{"formula": "Mg3Au4Zn7", "sg": "C2/m", "xc": "r2SCAN", "interband ε2 (0.5 eV)": 95, "interband ε2 (0.75 eV)": 63, "interband ε2 (1 eV)": 50, "interband ε2 (1.25 eV)": 39, "interband ε2 (1.5 eV)": 33, "interband ε2 (2 eV)": 20}
{"formula": "LaRhGeSi2", "sg": "I4mm", "xc": "r2SCAN", "interband ε2 (0.5 eV)": 34, "interband ε2 (0.75 eV)": 36, "interband ε2 (1 eV)": 34, "interband ε2 (1.25 eV)": 29, "interband ε2 (1.5 eV)": 32, "interband ε2 (2 eV)": 20}
{"formula": "LaSc2Pt4Al", "sg": "#166", "xc": "r2SCAN", "interband ε2 (0.5 eV)": 38, "interband ε2 (0.75 eV)": 34, "interband ε2 (1 eV)": 46, "interband ε2 (1.25 eV)": 50, "interband ε2 (1.5 eV)": 45, "interband ε2 (2 eV)": 21}
{"formula": "Zr4PdN2", "sg": "#63", "xc": "r2SCAN", "interband ε2 (3 eV)": 11, "interband ε2 (5 eV)": 8.9}
{"formula": "Pd2PtGa2", "sg": "#36", "xc": "r2SCAN", "interband ε2 (3 eV)": 12, "interband ε2 (5 eV)": 7.5}
{"formula": "Au3HfTe4", "sg": "P-43m", "xc": "r2SCAN+rVV10", "interband ε2 (3 eV)": 9.7, "interband ε2 (5 eV)": 7.3}
{"formula": "Ag2Mg2F7", "sg": "#227", "xc": "r2SCAN", "interband ε2 (0.5 eV)": 4.4, "interband ε2 (0.75 eV)": 1.3, "interband ε2 (1 eV)": 0.26, "interband ε2 (1.25 eV)": 0.00, "interband ε2 (1.5 eV)": 0.12, "interband ε2 (2 eV)": 0.16}
{"formula": "Ba3Zn2In2Sn4", "sg": "#164", "xc": "r2SCAN", "interband ε2 (3 eV)": 15, "interband ε2 (5 eV)": 6.1}